DFT results

compound	symmetry	functional	result
beta-Nb2N	-	DFT (PBE)	conventional cell volume (9 atoms) 121.8 Å³; volume per atom 13.54 Å³
Mg3Pt4Sb4	P-43m, #215	DFT (r2SCAN)	unit cell volume 242.3 Å³; number of atoms in the cell 11
zincblende MgTe	-	DFT (LDA)	unit-cell volume (Z = 4) 260.0 Å³
NbFePd4	Cmmm, #65	MACE-MPA-0 (machine-learned potential)	volume of the conventional unit cell 181.6 Å³; number of atoms in the cell 12
Sc8AsP3Se4	R-3m, #166	DFT (r2SCAN)	conventional cell volume (hexagonal axes, 48 atoms) 952.2 Å³; volume per atom 19.84 Å³
TiAgCu2	Pmm2, #25	DFT (PBEsol)	conventional cell volume (Z = 2) 111.5 Å³; volume per atom 13.94 Å³
Hf3VP4	P3m1	TM	cell volume V 132.9 Å³; number of atoms in the cell 8; volume per atom 16.62 Å³
scheelite-type AgReO4	-	DFT (r2SCAN)	conventional cell volume (24 atoms) 332.4 Å³